| Compound | Theory | Interface energy [J/m²] |
|---|---|---|
| Hf2Ga3 on AlGaSb2(110) | r2SCAN meta-GGA | 1.02 |